## CdZr2TeO8 [Cmmm]
r2SCAN meta-GGA results
hole mass (along b): 0.58 m_e
hole mass (along c): 1.0 m_e
hole mass (along a): 19 m_e

## Ba2CeTa2N6 [I4/mmm]
r2SCAN meta-GGA results
bulk modulus: 134 GPa

## Na<sub>3</sub>AlS<sub>3</sub> [P2<sub>1</sub>/c], (10-2) surface plane, terminated by Na over Na and 2 S, from the bulk band edges
HSE06 hybrid DFT results
surface electron affinity: 0.8 eV

## AcGaHfO<sub>5</sub> [C2/c]
r2SCAN meta-GGA results
distance to the next valence band: 0.00 eV

## Pr<sub>3</sub>Au<sub>3</sub>Sb<sub>4</sub> [I-43d], temp. 600 K
r2SCAN+rVV10 results
frequency below which heat is carried in 100 nm grains (50%): 33 cm-1
frequency below which heat is carried in 100 nm grains (90%): 72 cm-1

## Cu2CdGeS4 [I-42m]
PET-OMAD-S (machine-learned potential) results
energy of formation: -0.4 eV per atom

## HfPd<sub>12</sub>Cu<sub>6</sub> [R-3]
r2SCAN meta-GGA results
resistivity times mean free path along worst axis: 28.0 ×10⁻¹⁶ Ω m²

## CuAu-ordered In<sub>0.5</sub>Ga<sub>0.5</sub>P, gallium self-interstitial (Ga<sub>i</sub>)
r2SCAN with HSE06 band edges results
remark: further charges may be stable
zero phonon line (electron capture at charge +2): 1.18 eV
relaxation energy (electron capture at charge +2): 0.12 eV
emission peak if radiative (electron capture at charge +2): 1.05 eV
emission width at 300 K (electron capture at charge +2): 0.19 eV

## YAl5 [P6322]
r2SCAN meta-GGA results
field gradient Vzz (Y): 0.94 ×10²¹ V/m²
field gradient's asymmetry (Y): 0.00

## C<sub>32</sub>H<sub>32</sub>Br<sub>2</sub>N<sub>4</sub>Pd [P-1]
r2SCAN+rVV10 results
mean Bader charge (N): -1.26 e
mean Bader charge (H): 0.07 e
mean Bader charge (Pd): 0.63 e
mean Bader charge (C): 0.09 e
mean Bader charge (Br): -0.49 e

## BaSrTiO<sub>4</sub> [I4mm]
r2SCAN meta-GGA results
vibrational free energy (50 K): 53 meV/atom
vibrational free energy (100 K): 50 meV/atom
vibrational free energy (200 K): 38 meV/atom
vibrational free energy (298 K): 17 meV/atom
vibrational free energy (600 K): -85 meV/atom
vibrational free energy (1000 K): -279 meV/atom

## Bi<sub>3</sub>SbSe<sub>6</sub> [P2<sub>1</sub>/m], mobile electrons
HSE06+SOC results
highest power factor over relaxation time (300 K): 6.1 ×10¹⁰ W/(m K² s)
highest power factor over relaxation time (600 K): 11 ×10¹⁰ W/(m K² s)
highest power factor over relaxation time (900 K): 14 ×10¹⁰ W/(m K² s)